monoclinic Zn<sub>2</sub>Sn<sub>2</sub>SbAs<sub>3</sub> (C2, no. 5) / r2SCAN+rVV10 / calculated lowest direct bandgap: 0.14 eV